Computed values

[r2SCAN+rVV10 with HSE06 band edges] SrIn2Se4 (space group Fddd), substitutional lanthanum impurity at the strontium site, on the 8a site, fractional coordinates 0.12, 0.12, 0.12 (remark: further charges may be stable): unpaired-electron count n_unp at a net charge of +1 = 0.00, unpaired-electron count n_unp at a net charge of 0 = 1
[r2SCAN with HSE06 band edges] natrotantite (Na2Ta4O11), substitutional nickel impurity at the tantalum site, 18e (0.36, 0, 0.25) (remark: further charges may be stable): unpaired-electron count n_unp at a net charge of +3 = 4, unpaired-electron count n_unp at a net charge of +2 = 1, unpaired-electron count n_unp at a net charge of +1 = 0.00, unpaired-electron count n_unp at a net charge of -1 = 0.00, unpaired-electron count n_unp at a net charge of -2 = 1, unpaired-electron count n_unp at a net charge of -3 = 2
[r2SCAN with HSE06 band edges] Ca6SnO8 (space group Fm-3m), vacant calcium site (remark: further charges may be stable): unpaired-electron count n_unp at a net charge of +2 = 0.00, unpaired-electron count n_unp at a net charge of -1 = 1, unpaired-electron count n_unp at a net charge of -2 = 0.00
[r2SCAN with HSE06 band edges] Ba2Sc2(B2O5)(BO3)2 (space group C2/c), vacant barium site (remark: further charges may be stable): unpaired-electron count n_unp at a net charge of -1 = 1, unpaired-electron count n_unp at a net charge of -2 = 0.00
[r2SCAN with HSE06 band edges] ordered Cd0.2Zn0.8Se (space group I-4m2), substitutional lithium impurity at the cadmium site (remark: further charges may be stable): unpaired-electron count n_unp at a net charge of 0 = 1, unpaired-electron count n_unp at a net charge of -1 = 0.00
[r2SCAN+rVV10 with HSE06 band edges] Ag2SnSe3 (space group Imm2), Sb on Sn's site: unpaired-electron count n_unp at a net charge of +1 = 0.00, unpaired-electron count n_unp at a net charge of 0 = 1
[r2SCAN with HSE06 band edges] CaAu2O4 (space group I4_1/a), hydrogen interstitial defect: unpaired-electron count n_unp at a net charge of +1 = 0.00, unpaired-electron count n_unp at a net charge of 0 = 1
[r2SCAN with HSE06 band edges] 2H-YCuO2 (space group P6_3/mmc), antisite copper on the yttrium sublattice (remark: further charges may be stable): unpaired-electron count n_unp at a net charge of 0 = 2, unpaired-electron count n_unp at a net charge of -1 = 1, unpaired-electron count n_unp at a net charge of -2 = 0.00, unpaired-electron count n_unp at a net charge of -4 = 0.00
[r2SCAN with HSE06 band edges] wolframite-type ScTaO4 (space group P2/c), interstitial Ta: unpaired-electron count n_unp at a net charge of -1 = 0.00, unpaired-electron count n_unp at a net charge of -2 = 1, unpaired-electron count n_unp at a net charge of -3 = 0.00
[r2SCAN+rVV10 with HSE06 band edges] ordered CdSn0.5Si0.5As2 (space group I-4), substitutional cobalt impurity at the tin site: unpaired-electron count n_unp at a net charge of +1 = 0.00, unpaired-electron count n_unp at a net charge of 0 = 1, unpaired-electron count n_unp at a net charge of -1 = 2, unpaired-electron count n_unp at a net charge of -2 = 3
[r2SCAN with HSE06 band edges] Sn(SO3)2 (space group P2_1/c), copper interstitial defect: unpaired-electron count n_unp at a net charge of +2 = 1, unpaired-electron count n_unp at a net charge of +1 = 0.00, unpaired-electron count n_unp at a net charge of 0 = 1, unpaired-electron count n_unp at a net charge of -1 = 0.00
[r2SCAN with HSE06 band edges] Sr2P2S6 (space group P21/c), Se on S's site, site 4e at 0.28 0.69 0.96 (remark: further charges may be stable): unpaired-electron count n_unp at a net charge of +2 = 0.00, unpaired-electron count n_unp at a net charge of +1 = 1, unpaired-electron count n_unp at a net charge of 0 = 0.00
[r2SCAN with HSE06 band edges] Cu2ZnSiS4 (space group Pmn2_1), substitutional manganese impurity at the zinc site: unpaired-electron count n_unp at a net charge of 0 = 5
[r2SCAN with HSE06 band edges] β-K2CO3 (space group C2/c), N on O's site, site 8f at 0.17 0.4 0.69: unpaired-electron count n_unp at a net charge of 0 = 1, unpaired-electron count n_unp at a net charge of -1 = 0.00
[r2SCAN+rVV10 with HSE06 band edges] AgInTeSe (space group Cc), Fe on In's site: unpaired-electron count n_unp at a net charge of 0 = 5, unpaired-electron count n_unp at a net charge of -1 = 4
[r2SCAN with HSE06 band edges] ordered ZnGe0.5Si0.5N2 (space group P2_1), substitutional lithium impurity at the zinc site, on the 2a site, fractional coordinates 0.08, 0, 0.37 (remark: further charges may be stable): unpaired-electron count n_unp at a net charge of 0 = 1, unpaired-electron count n_unp at a net charge of -1 = 0.00